Computed values

- yttrium titanium platinum germanide Y₂TiPt₃Ge₄ (space group P4̄m2): r²SCAN Y 4d contribution to N(EF) in states per eV per Y atom 0.37, Ti 3d contribution to N(EF) in states per eV per Ti atom 1.12, Pt 5d contribution to N(EF) in states per eV per Pt atom 0.20, Ge 4s contribution to N(EF) in states per eV per Ge atom 0.030, Ge 4p contribution to N(EF) in states per eV per Ge atom 0.19
- Sr-Mg-Zn-In compound SrMgZnIn₂ (space group I4mm): r²SCAN Sr 4d contribution to N(EF) in states per eV per Sr atom 0.56, Zn 3d contribution to N(EF) in states per eV per Zn atom 0.008, In 5s contribution to N(EF) in states per eV per In atom 0.067, In 5p contribution to N(EF) in states per eV per In atom 0.47
- Ba₅Sb₅As₂ (space group C2/m): r²SCAN+rVV10 Ba 5d contribution to N(EF) in states per eV per Ba atom 0.20, Sb 5s contribution to N(EF) in states per eV per Sb atom 0.030, Sb 5p contribution to N(EF) in states per eV per Sb atom 0.49, As 4s contribution to N(EF) in states per eV per As atom 0.14, As 4p contribution to N(EF) in states per eV per As atom 0.26
- Mg-Al compound Mg₂₃Al₃₀ (space group R3̄): r²SCAN Al 3p contribution to N(EF) in states per eV per Al atom 0.33
- Rh-Sn compound RhSn₄ (space group Ccce): r²SCAN Rh 4d contribution to N(EF) in states per eV per Rh atom 0.27, Sn 5s contribution to N(EF) in states per eV per Sn atom 0.076, Sn 5p contribution to N(EF) in states per eV per Sn atom 0.33
- La3IrSn2 (space group Pnma): r²SCAN La 5d contribution to N(EF) in states per eV per La atom 0.21, La 4f contribution to N(EF) in states per eV per La atom 0.028, Ir 5d contribution to N(EF) in states per eV per Ir atom 0.10, Sn 5s contribution to N(EF) in states per eV per Sn atom 0.005, Sn 5p contribution to N(EF) in states per eV per Sn atom 0.14
- Ca-Cu-Al compound Ca₄Cu₃Al (space group Pmm2): r²SCAN Ca 3d contribution to N(EF) in states per eV per Ca atom 0.51, Cu 3d contribution to N(EF) in states per eV per Cu atom 0.068, Al 3p contribution to N(EF) in states per eV per Al atom 0.90
- Mg-Zn-Ga compound Mg₂ZnGa (space group P4/mmm): r²SCAN Zn 3d contribution to N(EF) in states per eV per Zn atom 0.005, Ga 4s contribution to N(EF) in states per eV per Ga atom 0.089, Ga 4p contribution to N(EF) in states per eV per Ga atom 0.46
- Sc₃RhPdGa₃Ge (space group P6̄): r²SCAN Ge 4p contribution to N(EF) in states per eV per Ge atom 0.14
- Ti-V-Ru compound TiVRu (space group P3m1): r²SCAN Ti 3d contribution to N(EF) in states per eV per Ti atom 0.65, V 3d contribution to N(EF) in states per eV per V atom 1.02, Ru 4d contribution to N(EF) in states per eV per Ru atom 0.28
- cobalt germanide Co₃Ge (space group Cmcm): r²SCAN Co 3d contribution to N(EF) in states per eV per Co atom 0.61, Ge 4s contribution to N(EF) in states per eV per Ge atom 0.042, Ge 4p contribution to N(EF) in states per eV per Ge atom 0.19
- calcium zirconium niobium nitride Ca₂ZrNbN₄ (space group P2/m): r²SCAN Ca 3d contribution to N(EF) in states per eV per Ca atom 0.14, Zr 4d contribution to N(EF) in states per eV per Zr atom 0.24, Nb 4d contribution to N(EF) in states per eV per Nb atom 0.79, N 2p contribution to N(EF) in states per eV per N atom 0.098
- Ti-Mo-Ir compound Ti₈Mo₂Ir (space group C2/m): r²SCAN Ti 3d contribution to N(EF) in states per eV per Ti atom 1.00, Mo 4d contribution to N(EF) in states per eV per Mo atom 0.54, Ir 5d contribution to N(EF) in states per eV per Ir atom 0.14
- uranium zirconium sulfide U₂ZrS₅ (space group Pnma): r²SCAN U 6d contribution to N(EF) in states per eV per U atom 0.048, U 5f contribution to N(EF) in states per eV per U atom 0.25, Zr 4d contribution to N(EF) in states per eV per Zr atom 0.029, S 3p contribution to N(EF) in states per eV per S atom 0.009
- Nb-Ni-Pd compound NbNi₃Pd₂ (space group Cmmm): r²SCAN Nb 4d contribution to N(EF) in states per eV per Nb atom 0.67, Ni 3d contribution to N(EF) in states per eV per Ni atom 0.55, Pd 4d contribution to N(EF) in states per eV per Pd atom 0.32
- Ta2VW3 (space group P4/mmm): r²SCAN Ta 5d contribution to N(EF) in states per eV per Ta atom 0.51, V 3d contribution to N(EF) in states per eV per V atom 0.90, W 5d contribution to N(EF) in states per eV per W atom 0.72
- copper germanide Cu₂Ge (space group P6̄2m): r²SCAN Cu 3d contribution to N(EF) in states per eV per Cu atom 0.11, Ge 4s contribution to N(EF) in states per eV per Ge atom 0.075, Ge 4p contribution to N(EF) in states per eV per Ge atom 0.38
- iron zinc germanide Fe₆ZnGe (space group P6̄m2): r²SCAN Fe 3d contribution to N(EF) in states per eV per Fe atom 0.51, Zn 3d contribution to N(EF) in states per eV per Zn atom 0.008, Ge 4s contribution to N(EF) in states per eV per Ge atom 0.037, Ge 4p contribution to N(EF) in states per eV per Ge atom 0.37
- Mg2Ag9In (space group P4/mmm): r²SCAN Ag 4d contribution to N(EF) in states per eV per Ag atom 0.035, In 5s contribution to N(EF) in states per eV per In atom 0.077, In 5p contribution to N(EF) in states per eV per In atom 0.52
- Li3CdSi (space group Cmcm): r²SCAN Cd 4d contribution to N(EF) in states per eV per Cd atom 0.007, Si 3p contribution to N(EF) in states per eV per Si atom 0.50
- MnAuAl (space group P4/mmm): r²SCAN Mn 3d contribution to N(EF) in states per eV per Mn atom 0.43, Au 5d contribution to N(EF) in states per eV per Au atom 0.068, Al 3p contribution to N(EF) in states per eV per Al atom 0.21
- Mg4Ag15Sn (space group P4/mmm): r²SCAN Ag 4d contribution to N(EF) in states per eV per Ag atom 0.046, Sn 5s contribution to N(EF) in states per eV per Sn atom 0.078, Sn 5p contribution to N(EF) in states per eV per Sn atom 0.78
- Mn-Ni-Pd-Au compound MnNiPdAu (space group I4̄m2): r²SCAN Mn 3d contribution to N(EF) in states per eV per Mn atom 0.26, Ni 3d contribution to N(EF) in states per eV per Ni atom 2.32, Pd 4d contribution to N(EF) in states per eV per Pd atom 0.45, Au 5d contribution to N(EF) in states per eV per Au atom 0.18
- Ba₂LaGeS₅ (space group Cmc2₁): r²SCAN+rVV10 Ba 5d contribution to N(EF) in states per eV per Ba atom 0.006, La 5d contribution to N(EF) in states per eV per La atom 0.009, La 4f contribution to N(EF) in states per eV per La atom 0.002, Ge 4s contribution to N(EF) in states per eV per Ge atom 0.096, Ge 4p contribution to N(EF) in states per eV per Ge atom 0.067, S 3p contribution to N(EF) in states per eV per S atom 0.027
- niobium iron phosphide NbFeP (space group Pnma): r²SCAN Nb 4d contribution to N(EF) in states per eV per Nb atom 0.29, Fe 3d contribution to N(EF) in states per eV per Fe atom 0.42, P 3p contribution to N(EF) in states per eV per P atom 0.024
- Ca2PdZn4Si3 (space group P-4m2): r²SCAN Ca 3d contribution to N(EF) in states per eV per Ca atom 0.37, Pd 4d contribution to N(EF) in states per eV per Pd atom 0.18, Zn 3d contribution to N(EF) in states per eV per Zn atom 0.011, Si 3p contribution to N(EF) in states per eV per Si atom 0.28
- ZrAt₂Cl (space group Cmcm): r²SCAN+rVV10 Zr 4d contribution to N(EF) in states per eV per Zr atom 0.66, At 6p contribution to N(EF) in states per eV per At atom 0.072, Cl 3p contribution to N(EF) in states per eV per Cl atom 0.028
- V₄GaC₂P (space group P6̄m2): r²SCAN V 3d contribution to N(EF) in states per eV per V atom 0.91, Ga 4s contribution to N(EF) in states per eV per Ga atom 0.024, Ga 4p contribution to N(EF) in states per eV per Ga atom 0.11, C 2p contribution to N(EF) in states per eV per C atom 0.046, P 3p contribution to N(EF) in states per eV per P atom 0.057
- palladium aluminum antimonide Pd₁₂Al₃Sb (space group P4/mmm): r²SCAN Pd 4d contribution to N(EF) in states per eV per Pd atom 0.65, Al 3p contribution to N(EF) in states per eV per Al atom 0.17, Sb 5s contribution to N(EF) in states per eV per Sb atom 0.031, Sb 5p contribution to N(EF) in states per eV per Sb atom 0.27
- Mg-Pd-Cu compound Mg₈PdCu₂ (space group Immm): r²SCAN Pd 4d contribution to N(EF) in states per eV per Pd atom 0.11, Cu 3d contribution to N(EF) in states per eV per Cu atom 0.045
- Ca-Ag compound CaAg₂ (space group P6/mmm): r²SCAN Ca 3d contribution to N(EF) in states per eV per Ca atom 0.33, Ag 4d contribution to N(EF) in states per eV per Ag atom 0.025
- Fe-Rh-Ir compound FeRh₃Ir₁₂ (space group P4/mmm): r²SCAN Fe 3d contribution to N(EF) in states per eV per Fe atom 0.53, Rh 4d contribution to N(EF) in states per eV per Rh atom 0.88, Ir 5d contribution to N(EF) in states per eV per Ir atom 0.87